[r2SCAN+rVV10] P63/mmc PtSn(10-10) on Pm-3m BaZrO3(100) (remark: this method failed a lab check: work of separation): work of separation = 1.03 J/m²
[r2SCAN+rVV10] V2AlC(0001) (P6_3/mmc)/SrTa2O6(100) (Pnma) interface (remark: this method failed a lab check: work of separation): work of separation = 1.90 J/m²
[r2SCAN+rVV10] BaO2(001) (I4/mmm)/CeO2(110) (Fm-3m) interface: work of separation = 1.17 J/m², shortest distance across = 2.34 Å, interface dipole = 0.255 eV
[r2SCAN+rVV10] CuZn(110) on rock salt-type TaC(001): work of separation = 1.94 J/m², work of adhesion (at most twice the metal's surface energy) = 1.94 J/m², contact angle = 78.3 degrees, spacing = 2.30 Å